[r²SCAN+U+rVV10] tetragonal Rb4CrBr6 in P4/mnc: quadrupole coupling size (Cr) = 27.0 MHz, highest NQR line (Cr) = 13.5 MHz
[PBEsol+D3(BJ)] orthorhombic Ba2Ge3Sn in Pmm2: volume = 27.8 Å³/atom
[r²SCAN] tetragonal CoNiZnAl in P4mm: volume = 11.6 Å³/atom
[PBEsol] tetragonal Ni4Cd3Al in I4/mmm (remark: without LO-TO splitting): top optical phonon = 285 cm-1
[r²SCAN+rVV10 with HSE06 band edges] cubic Sc2O3(110) on a cubic Si(110) substrate: valence offset (film less substrate) = -3.78 eV, conduction offset (film less substrate) = 0.79 eV
[r²SCAN+rVV10] C49 ZrSi2(010)/trigonal SrSb2O6(10-12) junction (remark: this method failed a lab check: work of separation): work of separation = 2.54 J/m²
[r²SCAN] orthorhombic MgCo6As2P2 in Amm2: elastic constant (C11) = 275 GPa, elastic constant (C12) = 128 GPa, elastic constant (C13) = 113 GPa, elastic constant (C22) = 318 GPa, elastic constant (C23) = 116 GPa, elastic constant (C33) = 304 GPa
[r²SCAN] tetragonal LaSc4 in I4/m: largest spin moment within a sphere = 0.17 μB
[r²SCAN] cubic Ba2YbSbO6 in Fm-3m: bulk modulus = 147 GPa
[HSE06] MgCdS2 in Pmn21: density = 3.467 g/cm³, mean distance to the nearest neighbour = 2.471 Å
[r²SCAN+U] trigonal BaMnV2O8 in P-3: mean electron mass = 13.00 m_e
[r²SCAN] PdPt2AgB in P4/mmm: permittivity at 633 nm (ε1) = -13, permittivity at 633 nm (ε2) = 27
[r²SCAN] tetragonal Ta2V3Si3 in I4cm: net moment = 0.00 μB/atom
[r²SCAN+rVV10] rhombohedral TlTmSe2 in R-3m: field gradient Vzz (Tl) = -6.84 ×10²¹ V/m², field gradient's asymmetry (Tl) = 0.00, field gradient Vzz (Se) = 2.71 ×10²¹ V/m², field gradient's asymmetry (Se) = 0.00
[r²SCAN] orthorhombic SrCaSi2 in Pmc2_1: unscreened plasma energy of free electrons = 2.04 eV, least unscreened plasma energy over polarisations = 1.54 eV, lowest plasmon = 12.57 eV, sunlight absorbed by an opaque piece = 62 %, daylight through a 10 nm film = 29 %, width of hyperbolic range = 0.00 eV
[HSE06 + SOC] tetragonal MgZnSi2P4 in I-4, n-type carriers: highest power factor over relaxation time (with a coefficient of at least 100 microvolt per K, 300 K) = 2.5 ×10¹⁰ W/(m K² s), highest power factor over relaxation time (with a coefficient of at least 100 microvolt per K, 600 K) = 23 ×10¹⁰ W/(m K² s), highest power factor over relaxation time (with a coefficient of at least 100 microvolt per K, 900 K) = 48 ×10¹⁰ W/(m K² s)
[r²SCAN+rVV10] monoclinic Tl3PaPu2Te6 in C2/m: nearest neighbours (Pa–Te) = 3.10 Å, nearest neighbours (Pu–Te) = 3.18 Å, nearest neighbours (Tl–Te) = 3.43 Å
[r²SCAN and r²SCAN+rVV10] Ba4BiAsO in I4mm (remark: signs depend on the cell's orientation): electrons' part of the Pockels coefficient (r33) = -2.83 pm/V, electrons' part of the Pockels coefficient (r51) = 1.03 pm/V, electrons' part of the Pockels coefficient (r13) = 0.97 pm/V
[PBEsol+DMFT] tetragonal NiTeO in P4/nmm: largest lasting moment of a d shell in the paramagnet = 1.721 μB, largest instantaneous moment of a d shell = 1.826 μB
[r²SCAN] orthorhombic Pr3Cu4Sn4 in Immm: plasma energy in r2SCAN = 2.96 eV, resistivity at 300 K of a square wire 8 nm wide in r2SCAN = 36.5 μΩ cm, phonon-limited resistivity at 77 K by Ziman's formula in r2SCAN = 4.98 μΩ cm, Drude lifetime of the electrons at 300 K in r2SCAN = 21.6 fs, rise of the phonon-limited resistivity with temperature at 300 K in r2SCAN = 0.348 % per K, ratio of the highest to the lowest resistivity by direction = 2.28
[r²SCAN with HSE06 band edges] orthorhombic La3InO6 in Cmc2_1, substitutional magnesium impurity at the lanthanum site, 8b site (0.2, 0.39, 0.04), under growth conditions most favorable to the defect (remark: further charges may be stable): formation energy with Fermi level at valence band top (charge +1) = 1.02 eV, formation energy with Fermi level at valence band top (charge 0) = 2.66 eV, formation energy with Fermi level at valence band top (charge -1) = 3.83 eV
[r²SCAN] monoclinic lithium aluminum chloride in P2_1/c: strongest infrared line = 518 cm-1, strongest infrared line's intensity = 245 km/mol, total infrared intensity = 1487 km/mol, highest polar longitudinal frequency = 554 cm-1
[PBEsol+DMFT] hexagonal Mn3Ge, +0.8% (0001) biaxial strain: largest lasting moment of a d shell in the paramagnet = 3.164 μB, largest instantaneous moment of a d shell = 3.421 μB
[r²SCAN] hexagonal TiPdGe in P-62m: percent change of axes for 1 percent of volume (a) = 0.30, percent change of axes for 1 percent of volume (c) = 0.40